Crystal	Space group	Method	Result
WRh2Pt	Amm2	DFT-r2SCAN	unit cell volume 231.0 Å³; number of atoms in the cell 16
ZrSc2Pt3In3	Amm2	HSE12	cell volume V (18 atoms) 346.3 Å³
DyNiAl	P-62m	DFT-r2SCAN	unit cell volume 160.1 Å³; number of formula units Z 3
Cd3Zn3Se2Te4	Cm	DFT-r2SCAN	unit cell volume 713.0 Å³; number of atoms in the cell 24